Mn2RuPt (I4/mmm) was studied in r²SCAN, where its cell volume (8 atoms) equals 110.6 Å³. CoPd$_3$ (Cmmm, No. 65) was studied in r²SCAN, where its cell volume (Z = 2) equals 113.5 Å³. Zr$_3$Te$_4$S$_2$ (P3m1, No. 156) was studied in HSE06+D3, where its cell volume equals 232.7 Å³, its number of atoms in the cell equals 9 and its volume per atom equals 25.86 Å³. Ca$_2$La$_2$O$_3$Te$_2$ (I4/mmm, No. 139) was studied in r²SCAN, where its cell volume (18 atoms) equals 405.4 Å³. Ti$_6$RhCu (I4/mmm, No. 139) was studied in PBEsol, where its cell volume equals 244.3 Å³ and its number of formula units Z equals 2. Within PET-OMat-S (machine-learned potential), FeGa2Te4 (P-42m) is found to have a cell volume of 218.0 Å³ and a number of formula units Z of 1. Within r²SCAN, TiWB$_2$ (Amm2, No. 38) is found to have a cell volume (Z = 2) of 81.92 Å³. Within r²SCAN, Zr$_2$Ta$_4$Al$_7$ (R$\bar{3}$m, No. 166) is found to have a cell volume (hexagonal axes) of 661.0 Å³ and a number of atoms in the cell of 39. HfTa$_2$WC$_4$ (Pmm2, No. 25) was studied in PBEsol, where its cell volume (8 atoms) equals 88.05 Å³. Within r2SCAN+D3(BJ), LuGeTe$_3$ (P$\bar{3}$1m, No. 162) is found to have a cell volume of 326.9 Å³, a number of formula units Z of 2 and a volume per atom of 32.69 Å³. Mg2SSe (R-3m) was studied in PET-MAD-S 1.6 (machine-learned potential), where its cell volume (hexagonal axes) equals 229.0 Å³, its number of formula units Z equals 3 and its volume per atom equals 19.08 Å³. BaCaSi4 (I-4m2) was studied in SOGGA, where its cell volume equals 263.0 Å³ and its number of atoms in the cell equals 12. MoNi$_3$ (Pm$\bar{3}$n, No. 223) was studied in rev-vdW-DF2, where its cell volume equals 95.10 Å³, its number of atoms in the cell equals 8 and its volume per atom equals 11.89 Å³. Within r²SCAN, Mg$_3$IrGa$_3$ (C2/m, No. 12) is found to have a cell volume of 518.8 Å³ and a number of atoms in the cell of 28. Within r2SCANh, B1 zirconium carbide is found to have a cell volume (Z = 4) of 104.2 Å³. Within PBEsol, Fe2Ir4Pt3 (C2/m) (remark: not the ground state) is found to have a cell volume (Z = 2) of 249.1 Å³. Within MACE-MPA-0 (machine-learned potential), Ta3SiC4 (P-43m) is found to have a cell volume (Z = 1) of 103.1 Å³. ZrTiFe$_7$ (Cm, No. 8) was studied in PBEsol, where its cell volume (Z = 2) equals 225.3 Å³. Within vdW-DF-cx, ZrTiN (Pmn2$_1$, No. 31) is found to have a cell volume of 84.25 Å³ and a number of formula units Z of 2. Within EAM (force field), Ta$_5$Al (C2/m, No. 12) (remark: doubtful: it relaxed to a cell whose proportions differ from the given one's by over 8%) is found to have a cell volume (Z = 2) of 217.8 Å³. Within rigid-ion Morse (force field), antiferrodistortive strontium titanate (remark: doubtful) is found to have a cell volume of 241.4 Å³ and a number of atoms in the cell of 20. ZrTaC2 (P-3m1) was studied in r²SCAN, where its cell volume equals 144.2 Å³ and its number of formula units Z equals 3. Na$_4$RuPt$_6$Bi$_6$ (Im$\bar{3}$m, No. 229) was studied in r2SCAN+rVV10, where its cell volume (Z = 2) equals 697.0 Å³. Within PBEsol, Sr$_2$La$_2$O$_2$Te$_3$ (C2/m, No. 12) is found to have a cell volume (Z = 2) of 512.8 Å³. Within HISS+SOC, Nb$_5$Rh (P2/m, No. 10) is found to have a cell volume (6 atoms) of 101.7 Å³. Within TPSS, ScRuRhGa (F$\bar{4}$3m, No. 216) is found to have a cell volume (16 atoms) of 237.5 Å³ and a volume per atom of 14.85 Å³. Ruddlesden–Popper Ca$_3$Mn$_2$O$_7$ (Cmc2$_1$, No. 36) was studied in r²SCAN, where its cell volume equals 528.5 Å³ and its number of atoms in the cell equals 48. Sr$_6$CGeO$_2$ (Imm2, No. 44) was studied in PBEsol, where its cell volume (20 atoms) equals 470.9 Å³. Within r²SCAN, CsZnP$_3$O$_9$ (R3, No. 146) is found to have a cell volume (hexagonal axes, 42 atoms) of 686.3 Å³ and a volume per atom of 16.34 Å³. Hf$_2$SnGeO$_8$ (Pmmm, No. 47) was studied in PBEsol, where its cell volume equals 278.5 Å³ and its number of formula units Z equals 2. Within PBE, CsCl-type MgAg is found to have a cell volume of 37.01 Å³, a number of atoms in the cell of 2 and a volume per atom of 18.51 Å³. Within PET-OMAD-S (machine-learned potential), TiTa$_2$Mo$_3$ (P4/mmm, No. 123) is found to have a cell volume (6 atoms) of 95.98 Å³.